* MoVTa₂P₄ [No. 6]: PET-OMat-S (machine-learned potential) unit-cell volume (8 atoms) 121.5 Å³